First-principles data

Formula; Space group; Functional; Conventional cell volume (16 atoms) [Å³]
ZnGa2SnAs4; No. 121; r²SCAN; 384.0